B₆P (space group R3̄m, no. 166)
functional: HSEsol
volume of the conventional unit cell (hexagonal axes, Z = 6): 360.4 Å³
volume per atom: 8.580 Å³